Computed values

Q: What does DFT (r2SCAN) give for monoclinic Sc₆AsSe₅ [C2/m, No. 12]?
A: The E above hull is 13 meV/atom, the cohesive energy is 5.11 eV atom⁻¹, the density of states at the Fermi energy is 0.49 per eV per atom, the unenhanced Sommerfeld coefficient γ is 13.9 mJ/(mol K²) and the ρ is 5.00 g/cc.